DFT results

We ran r2SCAN+U on orthorhombic Ba2CrO4 (Pnma) and found that its cell volume is 474.3 Å³, its number of atoms in the cell is 28 and its volume per atom is 16.94 Å³.

We ran DFT (PBEsol) on orthorhombic Mn2Fe2Co (Fmmm) and found that its volume of the unit cell is 213.7 Å³ and its number of formula units Z is 4.